Computed values

Calculations on Sr3RhIn3Sn2 (P-62m) with DFT (r2SCAN) yield a colour CIELAB (L*) of 77, a colour CIELAB (a*) of 2, a colour CIELAB (b*) of 3 and a colour CIELAB (C*) of 4.
With DFT (r2SCAN), we obtain for V2WPd (No. 65) a colour CIELAB (L*) of 82, a colour CIELAB (a*) of -1, a colour CIELAB (b*) of 2 and a colour CIELAB (C*) of 2.
Calculations on YbAuSb (No. 186) with DFT (r2SCAN) yield a colour CIELAB (L*) of 74, a colour CIELAB (a*) of -1, a colour CIELAB (b*) of -7 and a colour CIELAB (C*) of 7.
Calculations on Cs2AgSnCl6 (No. 139) with r2SCAN+rVV10 yield a colour CIELAB (L*) of 46, a colour CIELAB (a*) of -3, a colour CIELAB (b*) of 12 and a colour CIELAB (C*) of 12.
Calculations on Ag15Al4Sn (P4/mmm) with DFT (r2SCAN) yield a colour CIELAB (L*) of 91, a colour CIELAB (a*) of -2, a colour CIELAB (b*) of 13 and a colour CIELAB (C*) of 13.
Calculations on Ba2Pd6InAs (R-3m) with DFT (r2SCAN) yield a colour CIELAB (L*) of 76, a colour CIELAB (a*) of 0.00, a colour CIELAB (b*) of -2 and a colour CIELAB (C*) of 2.
Calculations on La2ZnGa (No. 123) with DFT (r2SCAN) yield a colour CIELAB (L*) of 82, a colour CIELAB (a*) of -3, a colour CIELAB (b*) of -2 and a colour CIELAB (C*) of 3.
Calculations on La5Rh2Ge5 (C2/m) with DFT (r2SCAN) yield a colour CIELAB (L*) of 73, a colour CIELAB (a*) of 0.00, a colour CIELAB (b*) of -1 and a colour CIELAB (C*) of 1.
Calculations on CuZn5 (No. 189) with DFT (r2SCAN) yield a colour CIELAB (L*) of 86, a colour CIELAB (a*) of 0.00, a colour CIELAB (b*) of -5 and a colour CIELAB (C*) of 5.
Calculations on Ir5Al (No. 65) with DFT (r2SCAN) yield a colour CIELAB (L*) of 85, a colour CIELAB (a*) of 0.00, a colour CIELAB (b*) of 2 and a colour CIELAB (C*) of 2.
Calculations on Sc2Zr5In (No. 38) with DFT (r2SCAN) yield a colour CIELAB (L*) of 79, a colour CIELAB (a*) of 1, a colour CIELAB (b*) of 0.00 and a colour CIELAB (C*) of 1.
Calculations on Eu3Pt7B2 (No. 166) with DFT (r2SCAN) yield a colour CIELAB (L*) of 79, a colour CIELAB (a*) of 4 and a colour CIELAB (C*) of 6.
With DFT (r2SCAN), we obtain for MnAlCr4S8 (No. 216) a colour CIELAB (L*) of 61, a colour CIELAB (a*) of -3, a colour CIELAB (b*) of -2 and a colour CIELAB (C*) of 4.
With DFT (r2SCAN), we obtain for Mg6Pd5In (Immm) a colour CIELAB (L*) of 84, a colour CIELAB (a*) of 6, a colour CIELAB (b*) of 8 and a colour CIELAB (C*) of 10.
With DFT (r2SCAN), we obtain for Mg3Rh2Ga9 (No. 71) a colour CIELAB (L*) of 82, a colour CIELAB (a*) of 1, a colour CIELAB (b*) of 1 and a colour CIELAB (C*) of 1.
Calculations on ZrTi2As (Cmcm) with DFT (r2SCAN) yield a colour CIELAB (L*) of 75, a colour CIELAB (a*) of 2, a colour CIELAB (b*) of -1 and a colour CIELAB (C*) of 2.
With DFT (r2SCAN), we obtain for ScZrW4 (No. 216) a colour CIELAB (L*) of 83, a colour CIELAB (a*) of -3, a colour CIELAB (b*) of 0.00 and a colour CIELAB (C*) of 3.
With r2SCAN+rVV10, we obtain for Y8CTe3S3 (No. 166) a colour CIELAB (L*) of 66, a colour CIELAB (a*) of 0.00, a colour CIELAB (b*) of 10 and a colour CIELAB (C*) of 10.
With DFT (r2SCAN), we obtain for FeCo3Al4 (No. 123) a colour CIELAB (L*) of 76, a colour CIELAB (a*) of -1, a colour CIELAB (b*) of 7 and a colour CIELAB (C*) of 7.
With DFT (r2SCAN), we obtain for TiCoAl (No. 194) a colour CIELAB (L*) of 79, a colour CIELAB (a*) of 0.00, a colour CIELAB (b*) of -1 and a colour CIELAB (C*) of 1.
Calculations on Sr2PtGa10 (No. 139) with DFT (r2SCAN) yield a colour CIELAB (L*) of 80, a colour CIELAB (a*) of 0.00, a colour CIELAB (b*) of -2 and a colour CIELAB (C*) of 2.
Calculations on FePt2 (No. 63) with DFT (r2SCAN) yield a colour CIELAB (L*) of 84, a colour CIELAB (a*) of 1, a colour CIELAB (b*) of 0.00 and a colour CIELAB (C*) of 1.
With DFT (r2SCAN), we obtain for SrAu3Zn2 (No. 191) a colour CIELAB (L*) of 93, a colour CIELAB (a*) of -9, a colour CIELAB (b*) of 24 and a colour CIELAB (C*) of 25.
Calculations on Ta3V3Ir2 (No. 155) with DFT (r2SCAN) yield a colour CIELAB (L*) of 85, a colour CIELAB (a*) of -2, a colour CIELAB (b*) of 4 and a colour CIELAB (C*) of 5.
Calculations on V2MoRu (No. 225) with DFT (r2SCAN) yield a colour CIELAB (L*) of 83, a colour CIELAB (a*) of -1, a colour CIELAB (b*) of 0.00 and a colour CIELAB (C*) of 1.
With DFT (r2SCAN), we obtain for LaCu2Ge2 (No. 129) a colour CIELAB (L*) of 76, a colour CIELAB (a*) of 0.00, a colour CIELAB (b*) of 0.00 and a colour CIELAB (C*) of 0.00.
Calculations on TbCo2B2 (No. 139) with DFT (r2SCAN) yield a colour CIELAB (L*) of 75, a colour CIELAB (a*) of 0.00, a colour CIELAB (b*) of 9 and a colour CIELAB (C*) of 9.
Calculations on LaBi3 (No. 63) with r2SCAN+rVV10 yield a colour CIELAB (L*) of 83, a colour CIELAB (a*) of 3, a colour CIELAB (b*) of 5 and a colour CIELAB (C*) of 6.
With DFT (r2SCAN), we obtain for CaAg5In (No. 119) a colour CIELAB (L*) of 89, a colour CIELAB (a*) of 0.00, a colour CIELAB (b*) of 11 and a colour CIELAB (C*) of 11.
Calculations on ScPd3Au4 (No. 71) with DFT (r2SCAN) yield a colour CIELAB (L*) of 80, a colour CIELAB (a*) of -3, a colour CIELAB (b*) of -1 and a colour CIELAB (C*) of 4.
With DFT (r2SCAN), we obtain for HfPd6In5 (No. 65) a colour CIELAB (L*) of 78, a colour CIELAB (a*) of -2, a colour CIELAB (b*) of 3 and a colour CIELAB (C*) of 4.
Calculations on Co3MnN4 (No. 121) with DFT (r2SCAN) yield a colour CIELAB (L*) of 80, a colour CIELAB (a*) of 0.00, a colour CIELAB (b*) of 1 and a colour CIELAB (C*) of 1.